First-principles data

- MgAgBr3 (P-31m): hybrid DFT (HSE06) theoretical lowest direct bandgap 4.07 eV, theoretical band-gap energy (incl. SOC) 3.94 eV
- Al16Ni3Sc4 (P4/mmm): DFT (r2SCAN) elastic stiffness C11 197 GPa, elastic stiffness C12 66.8 GPa, elastic stiffness C13 48.4 GPa, elastic stiffness C33 221 GPa, elastic stiffness C44 53.6 GPa, elastic stiffness C66 95.3 GPa
- TlSeO4 (R-3): DFT (r2SCAN) ΔE_hull 0.0 meV atom⁻¹, cohesive energy (E_coh) 3.44 eV/atom, crystallographic density Dx 6.00 g/cm³, ΔEf with SOC -0.748 eV/atom
- Nb3N2 (R-3c): DFT (r2SCAN) plasma frequency along the a axis 3.8 eV, plasma energy along the c axis 4.1 eV
- PaNdN2Se (I4mm): hybrid DFT (HSE06) (remark: 4f levels left out) theoretical E_gap 2.44 eV
- Fe2NaCl8 (C2/m): r2SCAN+U+rVV10 max. atomic-sphere spin moment ms 3.83 Bohr magnetons
- Ga5Cu6Ca3 (Immm): DFT (r2SCAN) atomic volume 16.9 Å³/atom
- ZnGeO3 (Pnma), Co dopant on a Ge site (CoGe), 1 of 8 replaced: vdW-DF2 (remark: doubtful: it includes the strain energy of another functional's geometry) ΔE_sub 1.35 eV
- Zr4MgN5 (I4/m): DFT (r2SCAN) atomic volume 11.8 Å³/atom
- Rh2Na2GeO6 (C2/m): DFT (r2SCAN) formation enthalpy -1.50 eV/atom
- SmPtSi (I41md): r2SCAN, with independent particles optical constant k of the film at 365 nm 1.40, optical constant n of the film at a wavelength of 365 nm 2.34
- ErNiAl4 (Cmcm): DFT (r2SCAN) electron–phonon mass-enhancement parameter λ 0.34, percentage of the electron-phonon coupling constant λ from the three lowest branches 19 %, superconducting critical temperature Tc in the absence of 4f moments 0.00 K, anisotropic superconducting Tc neglecting 4f magnetic moments 0.12 K, renormalized Sommerfeld coefficient γ0(1 + λep) 6.8 mJ/(K² mol of formula units), total density of states at EF (spin up + spin down) 0.36 per eV per atom
- Bi3B7O12 (P-1): DFT (r2SCAN) r2SCAN band gap before spin-orbit correction 0.65 eV
- wurtzite-stannite CdCu2SiS4, missing Cu atom (VCu): DD-RSH-CAM acceptor ionization energy (0/-) 0.13 eV, transition level ε(0/-) measured down from the CBM 2.87 eV
- Y2Pt4CuAs3 (P-4m2): DFT (r2SCAN) number of electrons in occupied 4d states per Y atom 2.1, mean energy of the filled yttrium 4d states measured from the Fermi level -2.94 eV, number of electrons in occupied 5d states per Pt atom 8.9, mean energy of the filled platinum 5d states measured from the Fermi level -3.95 eV, number of electrons in occupied 3d states per Cu atom 9.7, mean energy of the filled copper 3d states measured from the Fermi level -2.82 eV
- Pu3Br3F5 (P-62m): r2SCAN+U magnetic polarization J 0.68 T, spin polarization ratio at the Fermi level 100 %